Q: What does r²SCAN+U give for SrNiO3 in P63mc?
A: The mean Sr Bader volume is 16.4 Å³, the mean Ni Bader volume is 6.5 Å³ and the mean O Bader volume is 12.3 Å³.

Q: What does HSE12s give for Ta2P3 in P-6m2 (on the lattice of Mo2P3) (remark: without LO-TO splitting)?
A: The maximum zone-center phonon frequency (no LO-TO splitting) is 691 cm⁻¹.

Task: estimate the r2SCAN result for Fr2Be3S4 in Ibam.
Answer: energy above the convex hull 0.0 meV atom⁻¹, D_calc 4.91 g/cm^3 and SOC-corrected formation energy -1.235 eV per atom

Q: What does HSE06 give for ZnScInO4 in Imma?
A: The calculated bandgap energy is 4.06 eV.

Q: What does r2SCAN give for CaYPd in I4mm?
A: The reflectance at 450 nm is 42 %, the reflectance at 550 nm is 58 %, the reflectance at 633 nm is 65 % and the reflectance at 650 nm is 66 %.

Q: What does r2SCAN give for CaPd3Si2 in P6/mmm?
A: The number of 4d electrons per palladium atom in filled states is 9.3, the normalized first moment of the occupied Pd 4d projected density of states about EF is -3.95 eV, the number of 3p electrons per silicon atom in filled states is 3.0 and the normalized first moment of the occupied Si 3p projected density of states about EF is -3.97 eV.

Q: What does PBEsol give for Zn2InPN4 in I-4?
A: The bulk modulus is 175 GPa.

Task: estimate the r2SCAN result for Ba2ZnSi in P21/m.
Answer: zinc electric field gradient (Vzz) 11.9 ×10²¹ V/m², zinc electric field gradient (EFG) asymmetry parameter 0.04, unsigned quadrupole coupling constant (QCC) of Zn 35.2 MHz, position of the highest-frequency peak in the zinc NQR spectrum 10.5 MHz, silicon electric field gradient (Vzz) -1.28 ×10²¹ V/m² and silicon electric field gradient (EFG) asymmetry parameter 0.29

Task: estimate the r2SCAN result for BaZnGa in P4/nmm.
Answer: lowest Γ-point phonon frequency excluding acoustic modes (imaginary reported as negative) 55.37 cm⁻¹

Task: estimate the SCAN0 result for AlTaO4 in I4_1md.
Answer: calculated Eg (direct) 5.329 eV

Q: What does r2SCAN give for Fe7Ge in I4/mmm?
A: The magnetisation μ0M is 2.23 T and the spin polarisation at the Fermi level is -32 %.

Task: estimate the r²SCAN+rVV10 result for ordered Sb2Te1.5Se1.5 in Cm.
Answer: density of states at the Fermi energy including spin-orbit interaction 0.00 per eV per atom

Q: What does r2SCAN give for BaHf(PO4)2 in C2/m?
A: The electron density-of-states effective mass is 1.6 m₀, the effective density of states in the conduction band at 300 K is 5.2e+19 cm^-3, the splitting between the lowest and second-lowest conduction bands is 0.39 eV, the hole effective mass mh* is 3.3 m₀, the hole DOS effective mass is 7.5 m₀ and the effective valence band density of states (300 K) is 5.1e+20 cm^-3.

Q: What does r²SCAN+rVV10 give for MoO(P2O7) in C2/m (at 300 K)?
A: The median vg (heat carriers, lowest-κ direction) is 2.4 km s⁻¹ and the median relaxation time of heat-carrying phonons along the lowest-κ direction is 23 ps.

Task: estimate the r2SCAN result for La2Si3 in Cmcm (remark: metallic, and in good metals electrons carry most of the heat).
Answer: K/G 1.74, speed of sound (longitudinal) 5.20 km s⁻¹, transverse elastic wave velocity vt 2.97 km s⁻¹, average speed of sound 3.30 km s⁻¹, ΘD 344 K and minimum lattice thermal conductivity κ_min 0.76 W/mK

Q: What does r²SCAN+U give for NiSnO3 in R-3?
A: The √⟨u_c²⟩ of Ni at 298 K is 0.066 angstrom, the rms vibrational amplitude of nickel in a direction perpendicular to c at 298 K is 0.065 angstrom, the √⟨u_c²⟩ of Sn at 298 K is 0.061 angstrom, the rms vibrational amplitude of tin in a direction perpendicular to c at 298 K is 0.055 angstrom, the √⟨u_c²⟩ of O at 298 K is 0.073 angstrom and the rms vibrational amplitude of oxygen in a direction perpendicular to c at 298 K is 0.068 angstrom.